{"compound": "YGeS", "space_group": "I4/mmm", "method": "r2SCAN", "DOS at the Fermi level [per eV per atom]": 0.31}
{"compound": "Pt₂Ca₃Ba₂", "space_group": "C2/m", "method": "r2SCAN", "DOS at the Fermi level [per eV per atom]": 0.52}
{"compound": "Sn₂Mn₆ScGe₄", "space_group": "P6/mmm", "method": "r2SCAN", "DOS at the Fermi level [per eV per atom]": 0.37}
{"compound": "AuMg₄Sr", "space_group": "Pmma", "method": "r2SCAN", "DOS at the Fermi level [per eV per atom]": 0.44}
{"compound": "ZnPdBaGe₂", "space_group": "I4̄m2", "method": "r2SCAN", "DOS at the Fermi level [per eV per atom]": 0.36}
{"compound": "Ag₂Pd₅Ta", "space_group": "I4/mmm", "method": "r2SCAN", "DOS at the Fermi level [per eV per atom]": 0.34}
{"compound": "NbSr₂O₄", "space_group": "I4/mmm", "method": "r2SCAN", "DOS at the Fermi level [per eV per atom]": 0.24}
{"compound": "antiperovskite InLu₃N", "space_group": "Pm3̄m", "method": "r2SCAN", "DOS at the Fermi level [per eV per atom]": 0.37}
{"compound": "Au₂CuPt₃", "space_group": "P3̄m1", "method": "r2SCAN", "DOS at the Fermi level [per eV per atom]": 0.46}
{"compound": "Ti₅SiB₂", "space_group": "I4/mcm", "method": "r2SCAN", "DOS at the Fermi level [per eV per atom]": 0.67}
{"compound": "Al₂Au₈Ti", "space_group": "C2/m", "method": "r2SCAN", "DOS at the Fermi level [per eV per atom]": 0.32}
{"compound": "Zn₈Cu₆Si", "space_group": "R3̄", "method": "r2SCAN", "DOS at the Fermi level [per eV per atom]": 0.25}
{"compound": "SnPd₄Sc", "space_group": "C2/m", "method": "r2SCAN", "DOS at the Fermi level [per eV per atom]": 0.44}
{"compound": "Mg4In3Sn", "space_group": "Pmma", "method": "r2SCAN", "DOS at the Fermi level [per eV per atom]": 0.40}
{"compound": "CuPt₆Mn", "space_group": "Fm3̄m", "method": "r2SCAN", "DOS at the Fermi level [per eV per atom]": 0.83}
{"compound": "MnCo₈S₈", "space_group": "Fm3̄m", "method": "r2SCAN", "DOS at the Fermi level [per eV per atom]": 0.49}
{"compound": "Cu₂LuNaP₂", "space_group": "P3̄m1", "method": "r2SCAN", "DOS at the Fermi level [per eV per atom]": 0.11}
{"compound": "Ni₆CoTa₂", "space_group": "C2/m", "method": "r2SCAN", "DOS at the Fermi level [per eV per atom]": 0.72}
{"compound": "CuCoSc₂", "space_group": "P4/mmm", "method": "r2SCAN", "DOS at the Fermi level [per eV per atom]": 0.64}
{"compound": "AlMg₁₄Sb", "space_group": "P6̄m2", "method": "r2SCAN", "DOS at the Fermi level [per eV per atom]": 0.34}
{"compound": "Cr₂NbB₄", "space_group": "Immm", "method": "r2SCAN", "DOS at the Fermi level [per eV per atom]": 0.40}
{"compound": "CuFeGe₄", "space_group": "I4/mcm", "method": "r2SCAN", "DOS at the Fermi level [per eV per atom]": 0.38}
{"compound": "Ga₃BaGe", "space_group": "I4mm", "method": "r2SCAN", "DOS at the Fermi level [per eV per atom]": 0.20}
{"compound": "Ca5Sn3", "space_group": "P63/mcm", "method": "r2SCAN", "DOS at the Fermi level [per eV per atom]": 0.76}
{"compound": "GaZnCu", "space_group": "Pnma", "method": "r2SCAN", "DOS at the Fermi level [per eV per atom]": 0.27}
{"compound": "hcp zinc metal", "space_group": "P6₃/mmc", "method": "r2SCAN", "DOS at the Fermi level [per eV per atom]": 0.18}
{"compound": "Ti₄CrTe₈", "space_group": "C2/m", "method": "r2SCAN+rVV10", "DOS at the Fermi level [per eV per atom]": 0.45}
{"compound": "TaNbRhAu", "space_group": "P4mm", "method": "r2SCAN", "DOS at the Fermi level [per eV per atom]": 0.70}
{"compound": "Zn₃Pt₂MgSi₂", "space_group": "P3m1", "method": "r2SCAN", "DOS at the Fermi level [per eV per atom]": 0.23}
{"compound": "Ir₆FeMn", "space_group": "P4/mmm", "method": "r2SCAN", "DOS at the Fermi level [per eV per atom]": 0.85}
{"compound": "Bi₃SnSb₄", "space_group": "Amm2", "method": "r2SCAN+rVV10", "DOS at the Fermi level [per eV per atom]": 0.42}
{"compound": "CuPtPdMn", "space_group": "F4̄3m", "method": "r2SCAN", "DOS at the Fermi level [per eV per atom]": 0.22}